Calculated properties

1. Ca(N3)2 (space group Fddd): r²SCANh ΔHf -0.17 eV per atom; vs lab value: formation enthalpy 3.5 kcal/mol (298 K)